Computed values

1. LiGeSe2 in P-1, #2, N incorporated on the Se sublattice (N(Se)), 2i, frac. coords. 0.29 0.78 0.4, growth conditions minimizing the defect's E_form: r2SCAN with HSE06 band edges (remark: further charges may be stable) defect formation energy at mid-gap 2.44 eV
2. LaCuSe2 in P2_1/c, #14, Mg incorporated on the La sublattice (Mg(La)), in the growth regime where the defect forms most readily: r2SCAN with HSE06 band edges (remark: further charges may be stable) defect formation energy at mid-gap 0.71 eV
3. tetragonal perovskite strontium tin oxide, Cl incorporated on the O sublattice (Cl(O)), under growth conditions most conducive to the defect, on the 4a site at (0, 0, 0.25): r2SCAN with HSE06 band edges defect formation energy at mid-gap 1.51 eV
4. brannerite-type zinc metavanadate, missing O atom (Va(O)), 4i, frac. coords. 0.31 0 0.43, growth conditions minimizing the defect's E_form: r2SCAN with HSE06 band edges (remark: further charges may be stable) defect formation energy at mid-gap 0.22 eV
5. TeSeO4 in Cc, interstitial O, in the growth that favours it most: r2SCAN with HSE06 band edges (remark: further charges may be stable) defect formation energy at mid-gap 0.95 eV
6. PtS (platinous sulfide) in P4_2/m, #84, O incorporated on the S sublattice (O(S)), in the growth regime where the defect forms most readily: r2SCAN with HSE06 band edges defect formation energy at mid-gap 0.90 eV
7. SrMg2N2 in P-3m1, #164, missing Mg atom (v(Mg)), in the growth regime where the defect forms most readily: r2SCAN with HSE06 band edges defect formation energy at mid-gap 2.04 eV
8. ZnInAsTe in R3m, #160, Al incorporated on the Zn sublattice (Al(Zn)), in the growth regime where the defect forms most readily: r2SCAN+rVV10 with HSE06 band edges defect formation energy at mid-gap 0.11 eV
9. Li2SnSe3 in Cc, #9, Al incorporated on the Sn sublattice (Al(Sn)), in the growth regime where the defect forms most readily: r2SCAN+rVV10 with HSE06 band edges defect formation energy at mid-gap 0.58 eV
10. SrCu2O2 in I4_1/amd, #141, Sr-on-Cu antisite (Sr(Cu)), in the growth regime where the defect forms most readily: r2SCAN with HSE06 band edges (remark: further charges may be stable) defect formation energy at mid-gap 2.04 eV
11. Ca3Ga2N4 in C2/c, #15, missing N atom (v(N)), 8f (0.12, 0.33, 0.02), growth conditions giving the lowest defect formation energy: r2SCAN with HSE06 band edges (remark: further charges may be stable) defect formation energy at mid-gap 1.24 eV
12. Ag2CO3 in P21/m, Li on Ag's site, in equilibrium with the phases into which the crystal would decompose: r2SCAN with HSE06 band edges defect formation energy at mid-gap 0.41 eV
13. Sb2S3 (antimony(III) sulfide) in C2/m, #12, Sn incorporated on the Sb sublattice (Sn(Sb)), 4i, frac. coords. 0.13 0 0.49, growth conditions minimizing the defect's E_form: r2SCAN+rVV10 with HSE06 band edges defect formation energy at mid-gap 0.74 eV
14. alpha-Al2O3 in R-3c, Ga on Al's site, in the growth that favours it most: r2SCAN with HSE06 band edges defect formation energy at mid-gap 0.28 eV
15. sulvanite-type copper vanadium telluride, I incorporated on the Te sublattice (I(Te)), in the growth regime where the defect forms most readily: r2SCAN+rVV10 with HSE06 band edges (remark: further charges may be stable) defect formation energy at mid-gap 1.27 eV
16. K5AgO2S in P4/mmm, S vacancy, in the growth that favours it most: r2SCAN+rVV10 with HSE06 band edges (remark: further charges may be stable) defect formation energy at mid-gap 0.81 eV
17. LaTa3O9 in Pnma, #62, interstitial O (O(i)), in the growth regime where the defect forms most readily: r2SCAN with HSE06 band edges defect formation energy at mid-gap 1.06 eV
18. spinel AgIn5S8, Mg incorporated on the In sublattice (Mg(In)), 4c site at fractional coordinates (0.25, 0.25, 0.25), growth optimized for forming this defect: r2SCAN with HSE06 band edges (remark: further charges may be stable) defect formation energy at mid-gap 0.54 eV
19. Li7TaO6 in R3, #146, Ti incorporated on the Ta sublattice (Ti(Ta)), in the growth regime where the defect forms most readily: r2SCAN with HSE06 band edges defect formation energy at mid-gap -0.28 eV
20. TlPt2Se3 in P-3m1, F on Se's site, in the growth that favours it most: r2SCAN with HSE06 band edges defect formation energy at mid-gap 1.56 eV
21. TiS2 (titanium disulphide) in R-3m, #166, Ga incorporated on the Ti sublattice (Ga(Ti)), in the growth regime where the defect forms most readily: r2SCAN+rVV10 with HSE06 band edges (remark: further charges may be stable) defect formation energy at mid-gap 1.20 eV
22. AgIn5Se8 in P-42m, #111, Se-on-In antisite (Se(In)), lattice site 4m, (x, y, z) = (0, 0.5, 0.25), growth environment most conducive to this defect: r2SCAN+rVV10 with HSE06 band edges defect formation energy at mid-gap 1.35 eV
23. monoclinic ZrO2 in P21/c, Sc on Zr's site, in the growth that favours it most: r2SCAN with HSE06 band edges defect formation energy at mid-gap -0.04 eV
24. Ca3Zn3Te2O12 garnet, Li incorporated on the Ca sublattice (Li(Ca)), in the growth regime where the defect forms most readily: r2SCAN with HSE06 band edges (remark: further charges may be stable) defect formation energy at mid-gap 1.22 eV
25. Zn3BeTe4 in I-42m, #121, Li incorporated on the Be sublattice (Li(Be)), in the growth regime where the defect forms most readily: r2SCAN+rVV10 with HSE06 band edges defect formation energy at mid-gap -0.29 eV
26. InAlP2 in P-4m2, #115, interstitial P (P(i)), in the growth regime where the defect forms most readily: r2SCAN with HSE06 band edges defect formation energy at mid-gap 2.91 eV
27. In4As3P in Pmm2, #25, As-on-In antisite (As(In)), under growth conditions most conducive to the defect, on the 1a site at (0, 0, 0): r2SCAN+rVV10 with HSE06 band edges (remark: further charges may be stable) defect formation energy at mid-gap 1.23 eV
28. MgB7 (magnesium heptaboride) in Imma, #74, C incorporated on the B sublattice (C(B)), 8h site at (0, 0.14, 0.38), under the most favorable growth conditions for the defect: r2SCAN with HSE06 band edges defect formation energy at mid-gap 0.35 eV
29. Hf7ZrO16 in P-1, #2, F incorporated on the O sublattice (F(O)), 2i, frac. coords. 0.24 0.95 0.36, growth conditions minimizing the defect's E_form: r2SCAN with HSE06 band edges (remark: further charges may be stable) defect formation energy at mid-gap -1.41 eV
30. Ag4SiO4 in P42/n, Cl on O's site, in equilibrium with the phases into which the crystal would decompose: r2SCAN with HSE06 band edges (remark: further charges may be stable) defect formation energy at mid-gap 2.76 eV
31. LaCuTeS in P2_1/c, #14, missing S atom (v(S)), in the growth regime where the defect forms most readily: r2SCAN with HSE06 band edges (remark: further charges may be stable) defect formation energy at mid-gap 2.47 eV
32. BaAgSF in P4/nmm, #129, interstitial F (F(i)), in the growth regime where the defect forms most readily: r2SCAN with HSE06 band edges (remark: further charges may be stable) defect formation energy at mid-gap 1.06 eV